Simulation summary

CsYSe₂ in R3m by GGA-PBEsol => lowest optical-branch frequency at the BZ center (negative for an imaginary mode) 57.09 cm^-1
Fe₃Co₃Ni₄ in P3m1 by MS0 => near-Fermi-level density of states (DOS, window half-width ≈ 0.4 eV) 0.747 states/eV per atom, spin polarisation near the Fermi level -55.07 %, largest atomic spin magnetic moment 2.685 μB